Calculated properties

| Compound | Space group | Method | Result |
|---|---|---|---|
| MgZnHg2Te4 | Fmm2 | PET-OMAD-S (machine-learned potential) | unit cell volume 1041 Å³; number of formula units Z 4 |
| CaSe2 | Cmcm | SevenNet-l3i5 (machine-learned potential) | unit cell volume 321.9 Å³; number of formula units Z 4 |
| Ca2Rh3Co | R-3m | r²SCAN | unit cell volume (hexagonal axes, 18 atoms) 309.2 Å³; volume per atom 17.18 Å³ |
| Ti3Cu | Pm-3n | BEEF-vdW | unit cell volume 125.4 Å³; number of atoms in the cell 8; volume per atom 15.67 Å³ |
| CsCuO | Cmcm | PBEsol | unit cell volume (Z = 4) 305.4 Å³ |
| In5GaAl4Sb10 | Pm | PET-OMAD-S (machine-learned potential) | unit cell volume 634.2 Å³; number of formula units Z 1; volume per atom 31.71 Å³ |
| anatase TiO2 | I41/amd | GFN1-xTB (tight binding) | unit cell volume (12 atoms) 122.1 Å³ |
| MgPd2Ga | Fm-3m | LAK | unit cell volume (16 atoms) 251.2 Å³ |
| Mn7V2O10 | P-1 | PBE+U | unit cell volume (Z = 1) 219.5 Å³; volume per atom 11.55 Å³ |
| rock-salt EuSe | Fm-3m | r2SCAN+D3 | unit cell volume 224.6 Å³; number of formula units Z 4; volume per atom 28.08 Å³ |
| M-YTaO4 | - | r²SCAN | unit cell volume (24 atoms) 294.3 Å³ |
| CuAs2O6 | C2/c | r2SCAN+U | unit cell volume (36 atoms) 459.0 Å³ |